Computed values

Task: estimate the HSE06 result for F_Te in tetragonal ordered Hg₀.₂₅Cd₀.₇₅Te (space group I4̄2m, no. 121).
Answer: (+1/-1) charge transition level above the VBM 1.04 eV and (+1/-1) charge transition level below the CBM 0.11 eV

Q: What does HSE06 give for O_F in rhombohedral AuOF (space group R3̄, no. 148)?
A: The (+1/0) charge transition level above the VBM is 0.26 eV and the (+1/0) charge transition level below the CBM is 2.96 eV.

Q: What does r²SCAN with HSE06 band edges give for V_As in monoclinic Ca₃Ge₂As₄ (space group P2₁/c, no. 14) (Wyckoff 4e, x = 0.0, y = 0.56, z = 0.75) (remark: further charges may be stable)?
A: The (+1/0) charge transition level above the VBM is 1.18 eV and the (+1/0) charge transition level below the CBM is 0.04 eV.

Task: estimate the HSE06 result for F_O in orthorhombic strontium lutetium oxide (SrLu₂O₄) (space group Pnma, no. 62) (multiplicity 4, Wyckoff letter c, fractional position 0.48, 0.25, 0.28).
Answer: (+1/0) charge transition level above the VBM 5.27 eV and (+1/0) charge transition level below the CBM 0.03 eV